We ran r²SCAN on AgCu₆In (P6̄m2) and found that its unit cell volume (8 atoms) is 107.4 Å³.

We ran GGA-PBEsol on ordered Ga₀.₅Al₀.₅P (P3m1) and found that its unit cell volume is 80.98 Å³, its number of atoms in the cell is 4 and its volume per atom is 20.25 Å³.

We ran r2SCAN+rVV10 on C₁₆H₁₄INS (P1̄) and found that its unit cell volume is 717.4 Å³ and its number of atoms in the cell is 66.

When PdCu₂Al₃ (P4/mmm) is calculated with r2SCAN-L, the unit cell volume (6 atoms) is 80.74 Å³ and the volume per atom is 13.46 Å³.

When BiGaO₃ (Cm) is calculated with SevenNet-0+D3(BJ) (machine-learned potential), the unit cell volume is 132.2 Å³ and the number of formula units Z is 2.

When Li₂PbSnS₂Se₂ (P4̄2₁m) is calculated with HSE06, the unit cell volume (Z = 2) is 405.5 Å³ and the volume per atom is 25.34 Å³.

We ran MACE-MPA-0 (machine-learned potential) on Sr₂ScSbO₆ (C2/m) and found that its unit cell volume is 268.6 Å³, its number of atoms in the cell is 20 and its volume per atom is 13.43 Å³.

We ran LDA on TiNb₃O₈ (P3̄m1) (remark: doubtful) and found that its unit cell volume is 142.0 Å³, its number of formula units Z is 1 and its volume per atom is 11.83 Å³.

When La(CN)3 (Fm-3m) is calculated with r2SCAN+rVV10, the unit cell volume (56 atoms) is 2092 Å³.

We ran r²SCAN on NaAuC₂ (P4/mmm) and found that its unit cell volume is 72.23 Å³, its number of formula units Z is 1 and its volume per atom is 18.06 Å³.

We ran MACE-MPA-0 (machine-learned potential) on Ti₈Pb₃SiN₄ (R3̄m) and found that its unit cell volume (hexagonal axes) is 702.8 Å³ and its number of atoms in the cell is 48.

When Ta₃Cr₂ (I4/mmm) is calculated with LDA, the unit cell volume (10 atoms) is 146.8 Å³.

When Ag₃Ni (Pm3̄m) is calculated with GGA-PBEsol, the unit cell volume (4 atoms) is 60.20 Å³ and the volume per atom is 15.05 Å³.

We ran GGA-PBE on SbAsO₃ (P2₁3) and found that its unit cell volume is 508.2 Å³ and its number of atoms in the cell is 20.

When Ba₂AlInSn₂H₂ (Pm) is calculated with r²SCAN, the unit cell volume is 205.2 Å³ and the number of formula units Z is 1.

We ran r²SCAN on LiBeSb (P4/nmm) and found that its unit cell volume (6 atoms) is 101.8 Å³.